1. m-zirconium oxide, interstitial Cl atom (Cl<sub>i</sub>), in the growth environment that most promotes this defect: r²SCAN with HSE06 band edges (remark: further charges may be stable) defect formation energy at the valence band maximum (q = +3) 0.92 eV, defect formation energy at the valence band maximum (q = +2) 2.34 eV, defect formation energy at the valence band maximum (q = +1) 3.62 eV, defect formation energy at the valence band maximum (q = 0) 5.42 eV, defect formation energy at the valence band maximum (q = -1) 7.31 eV
2. Mg<sub>4</sub>CdS<sub>5</sub> (I-4m2, #119), S antisite on the Cd site (SCd), in the growth environment that most promotes this defect: r²SCAN with HSE06 band edges defect formation energy at the valence band maximum (q = +3) 1.05 eV, defect formation energy at the valence band maximum (q = +2) 0.80 eV, defect formation energy at the valence band maximum (q = +1) 1.15 eV, defect formation energy at the valence band maximum (q = 0) 2.24 eV, defect formation energy at the valence band maximum (q = -1) 4.51 eV, defect formation energy at the valence band maximum (q = -2) 6.98 eV
3. BeZnSi2P4 (I-4), Si vacancy, site 2b at 0 0 0.5, in the growth that favours it most: r²SCAN with HSE06 band edges (remark: further charges may be stable) defect formation energy at the valence band maximum (q = +2) 1.37 eV, defect formation energy at the valence band maximum (q = +1) 1.80 eV, defect formation energy at the valence band maximum (q = 0) 2.48 eV, defect formation energy at the valence band maximum (q = -1) 4.77 eV, defect formation energy at the valence band maximum (q = -2) 6.43 eV, defect formation energy at the valence band maximum (q = -3) 8.30 eV
4. MgZnSe<sub>2</sub> (Pna2<sub>1</sub>, #33), substitutional Al impurity at the Zn site (AlZn), in the growth environment that most promotes this defect: r²SCAN+rVV10 with HSE06 band edges defect formation energy at the valence band maximum (q = +1) -1.89 eV, defect formation energy at the valence band maximum (q = 0) 1.19 eV, defect formation energy at the valence band maximum (q = -1) 4.63 eV
5. Sb<sub>2</sub>(SO<sub>4</sub>)<sub>3</sub> (antimony trisulfate) (P2<sub>1</sub>/c, #14), substitutional Co impurity at the Sb site (CoSb), crystallographic site 4e at (0.35, 0.06, 0.78), synthesis conditions most favoring the defect: r²SCAN with HSE06 band edges (remark: further charges may be stable) defect formation energy at the valence band maximum (q = 0) 1.27 eV, defect formation energy at the valence band maximum (q = -1) 2.67 eV, defect formation energy at the valence band maximum (q = -2) 7.46 eV
6. monoclinic strontium orthosilicate, substitutional La impurity at the Sr site (LaSr), crystallographic site 4e at (0.31, 0.16, 0.08), synthesis conditions most favoring the defect: r²SCAN with HSE06 band edges (remark: further charges may be stable) defect formation energy at the valence band maximum (q = +1) -3.81 eV
7. Ca<sub>4</sub>P<sub>6</sub>O<sub>19</sub> (P-1, #2), substitutional F impurity at the O site (FO), 2i site at (0.18, 0.97, 0.44), under the growth conditions most favorable for the defect: r²SCAN with HSE06 band edges defect formation energy at the valence band maximum (q = +1) -2.62 eV, defect formation energy at the valence band maximum (q = 0) 2.42 eV, defect formation energy at the valence band maximum (q = -1) 6.35 eV
8. α-stannous oxide, substitutional Sb impurity at the Sn site (SbSn), in the growth environment that most promotes this defect: r²SCAN+rVV10 with HSE06 band edges (remark: further charges may be stable) defect formation energy at the valence band maximum (q = 0) 0.98 eV
9. ZnGa<sub>2</sub>O<sub>4</sub> (zinc gallate) (Imma, #74), Ga vacancy (VGa), crystallographic site 4e at (0, 0.25, 0.63), synthesis conditions most favoring the defect: r²SCAN with HSE06 band edges defect formation energy at the valence band maximum (q = +3) 2.96 eV, defect formation energy at the valence band maximum (q = +1) 4.14 eV, defect formation energy at the valence band maximum (q = -2) 8.06 eV, defect formation energy at the valence band maximum (q = -3) 10.02 eV
10. Bi<sub>2</sub>S<sub>6</sub>O<sub>21</sub> (P-1, #2), substitutional N impurity at the O site (NO), 2i site at (0.27, 0.72, 0.44), under the growth conditions most favorable for the defect: r²SCAN+rVV10 with HSE06 band edges defect formation energy at the valence band maximum (q = +1) 2.32 eV, defect formation energy at the valence band maximum (q = 0) 3.07 eV, defect formation energy at the valence band maximum (q = -1) 5.08 eV
11. quartz (silicon dioxide) (P3<sub>2</sub>21, #154), substitutional C impurity at the Si site (CSi), in the growth environment that most promotes this defect: r²SCAN with HSE06 band edges defect formation energy at the valence band maximum (q = +1) 0.15 eV, defect formation energy at the valence band maximum (q = 0) 2.17 eV, defect formation energy at the valence band maximum (q = -1) 9.87 eV, defect formation energy at the valence band maximum (q = -2) 16.65 eV
12. Al2O3 (Pna21), Si on Al's site, site 4a at 0.18 0.35 0.2, in the growth that favours it most: r²SCAN with HSE06 band edges defect formation energy at the valence band maximum (q = +1) -3.30 eV
13. MgZn<sub>3</sub>O<sub>4</sub> (Pmn2<sub>1</sub>, #31), native O interstitial (O<sub>i</sub>), in the growth environment that most promotes this defect: r²SCAN with HSE06 band edges defect formation energy at the valence band maximum (q = +1) 1.99 eV, defect formation energy at the valence band maximum (q = 0) 2.83 eV, defect formation energy at the valence band maximum (q = -1) 5.87 eV, defect formation energy at the valence band maximum (q = -2) 8.66 eV
14. orthorhombic barium indate, substitutional K impurity at the Ba site (KBa), in the growth environment that most promotes this defect: r²SCAN with HSE06 band edges (remark: further charges may be stable) defect formation energy at the valence band maximum (q = 0) 1.77 eV, defect formation energy at the valence band maximum (q = -1) 2.06 eV
15. C<sub>6</sub>H<sub>7</sub>NO<sub>2</sub>S (benzenesulfonamide) (Pc, #7), substitutional F impurity at the O site (FO), 2a site (0.65, 0.28, 0.61), in equilibrium with the host's decomposition products: r²SCAN+rVV10 with HSE06 band edges defect formation energy at the valence band maximum (q = +1) 0.30 eV, defect formation energy at the valence band maximum (q = 0) 2.66 eV, defect formation energy at the valence band maximum (q = -1) 4.35 eV
16. BaHf<sub>2</sub>O<sub>5</sub> (C2/m, #12), Ba vacancy (VBa), 2a site, fractional coordinates 0, 0, 0, growth limit where the defect forms most readily: r²SCAN with HSE06 band edges defect formation energy at the valence band maximum (q = +2) 2.59 eV, defect formation energy at the valence band maximum (q = +1) 2.86 eV, defect formation energy at the valence band maximum (q = -1) 3.90 eV, defect formation energy at the valence band maximum (q = -2) 5.12 eV